Simulation summary

[MACE-MPA-0 (machine-learned potential)] InC [P63/mmc]: cell volume V (4 atoms) = 67.17 Å³
[DFT-LDA] stannite HgCu2GeTe4 [I-42m]: cell volume V = 437.8 Å³, number of atoms in the cell = 16
[r2SCAN meta-GGA] hexagonal SnIrTb [P-62m]: cell volume V = 190.2 Å³, number of atoms in the cell = 9, volume per atom = 21.13 Å³
[PBE+D3(BJ)] trigonal SnCdCu2O4 [P-3m1]: cell volume V (Z = 1) = 103.9 Å³
[Stillinger-Weber (force field)] orthorhombic Cd2Hg2Se2TeS [Cmm2]: cell volume V (16 atoms) = 456.5 Å³
[SevenNet-0 (machine-learned potential)] tetragonal AgRbF3 [I4/mcm]: cell volume V = 348.0 Å³, number of atoms in the cell = 20
[optB88-vdW] cubic BAs: cell volume V = 111.4 Å³, number of formula units Z = 4, volume per atom = 13.93 Å³
[GGA-PBE] rhombohedral TiZrC [R3m]: cell volume V (hexagonal axes, 9 atoms) = 136.9 Å³, volume per atom = 15.21 Å³
[r2SCAN meta-GGA] monoclinic OsNiCa2O6 [P2_1/c]: cell volume V = 225.0 Å³, number of formula units Z = 2, volume per atom = 11.25 Å³
[HSE06 hybrid DFT] monoclinic In2SrBa2As2P2 [Cm]: cell volume V = 526.4 Å³, number of atoms in the cell = 18
[PET-OMAD-S (machine-learned potential)] orthorhombic SnAl5 [Cmmm]: cell volume V = 215.1 Å³, number of formula units Z = 2, volume per atom = 17.93 Å³
[TM] AlB2-type ScB2: cell volume V (3 atoms) = 29.79 Å³
[r2SCAN+rVV10] GeS2 [Cmc21]: cell volume V (Z = 4) = 278.3 Å³
[r2SCAN meta-GGA] trigonal Cu2CaSrP2 [P-3m1]: cell volume V = 116.8 Å³, number of atoms in the cell = 6, volume per atom = 19.47 Å³
[r2SCAN meta-GGA] hexagonal In4LaCa [P6_3/mmc]: cell volume V = 340.0 Å³, number of formula units Z = 2
[r2SCAN meta-GGA] rhombohedral GaPtMg2O6 [R3]: cell volume V (hexagonal axes) = 306.6 Å³, number of atoms in the cell = 30
[r2SCAN+rVV10] tetragonal TlSi2P3 [P-4m2]: cell volume V = 124.6 Å³, number of formula units Z = 1
[LDA+U] rhombohedral Cd4MgS2Te3 [R3m]: cell volume V (hexagonal axes) = 864.5 Å³, number of formula units Z = 3
[r2SCAN+rVV10] trigonal SnZn2BaCl8 [P-3]: cell volume V = 322.0 Å³, number of atoms in the cell = 12, volume per atom = 26.83 Å³
[GGA-PBE] trigonal CuTmP2Se6 [P31c]: cell volume V = 572.6 Å³, number of atoms in the cell = 20
[SevenNet-0 (machine-learned potential)] tetragonal ZnFeTi4 [P4/mmm] (remark: doubtful: it relaxed to a cell whose proportions differ from the given one's by over 8%): cell volume V (Z = 1) = 92.72 Å³
[GFN1-xTB (tight binding)] zinc-blende AlP: cell volume V (Z = 4) = 172.0 Å³
[DFT-LDA] orthorhombic MoTiSi4 [F222]: cell volume V = 319.1 Å³, number of atoms in the cell = 24
[PET-MAD-S 1.6 (machine-learned potential)] monoclinic Au2Sc2Ba2Te3Se3 [Pm]: cell volume V (12 atoms) = 350.4 Å³, volume per atom = 29.20 Å³